Simulation summary

cesium strontium manganese chloride Cs$_2$SrMnCl$_6$ [Fm$\bar{3}$m, cubic] | r2SCAN+U+rVV10 | shortest Mn–Cl distance: 2.52 Å | shortest Sr–Cl distance: 2.82 Å | shortest Cs–Cl distance: 3.78 Å
VMn$_4$Co$_{14}$ intermetallic [P$\bar{1}$, triclinic] | r2SCAN | formation energy: -0.11 eV/atom
FePt$_2$Ni intermetallic [P4/mmm, tetragonal], +1% (001) biaxial strain, out-of-plane dimension fixed | HSE06 | lowest zone-centre optic mode frequency (negative when imaginary): 99.77 cm⁻¹
As$_2$BRb$_3$ [C2/c, monoclinic], (001)-oriented surface, outermost layer Rb, subsurface As, from the bulk band edges | HSE06 | surface electron affinity: 0.43 eV
bismuth chromium titanium oxide BiCr$_2$TiO$_8$ [Cmmm, orthorhombic] | r2SCAN+U | volume per atom: 10.9 Å³ per atom
lead ytterbium fluoride PbYbF$_5$ [C2/c, monoclinic] | r2SCAN shifted to the HSE06 gap | direct optical absorption onset E$_{onset}$ at 1 μm⁻¹: 5.31 eV | calculated excess of the optical onset over the energy gap: 0.02 eV | direct optical absorption onset E$_{onset}$ at 10 μm⁻¹: 9.98 eV | α$_{direct}$ at λ = 589 nm: 0.00 per μm | ideal PCE at 0.5 μm absorber thickness (direct transitions only): 0.0 %
barite-type rubidium perchlorate | r2SCAN | 1D u$_{rms}$(Rb) at 298 K: 0.178 Å | 1D u$_{rms}$(Cl) at 298 K: 0.164 Å | 1D u$_{rms}$(O) at 298 K: 0.213 Å
inverse spinel magnesium indium oxide [Imma, orthorhombic], (100)-oriented surface | r2SCAN+rVV10 | surface energy γ: 1.70 J/m²
CuIn$_3$P$_2$S$_2$ [P$\bar{4}$m2, tetragonal], T = 600 K | r2SCAN | κ$_{lat}$: 3.3 W/mK | lattice thermal conductivity without isotope scattering: 3.3 W/mK | lattice thermal conductivity κ$_L$ for 100 nm grains: 2.0 W/mK | phononic thermal diffusivity: 1.9 mm²/s | isochoric heat capacity per unit volume: 1.72 MJ/(m³ K) | heat-capacity-weighted mean anharmonic linewidth relative to frequency (%): 4.3
Cs2TlCd2Cl7 [I4/mmm] | r2SCAN+rVV10 | calculated direct gap E$_g$^dir: 3.77 eV | calculated E$_g$ (with SOC): 3.20 eV
Ca$_2$Zn$_3$InAl$_4$ intermetallic [P$\bar{4}$m2, tetragonal] | r2SCAN | color coordinate L*: 80 | color coordinate a*: 1 | CIELAB b*: -3 | C*$_{ab}$: 3
CdCu$_2$S$_3$SeSi [Cm, monoclinic], sulfur-on-selenium antisite, in the growth limit that most favours this defect | r2SCAN with HSE06 band edges | formation energy ΔE$_f$ with the Fermi level at the center of the bandgap: -0.08 eV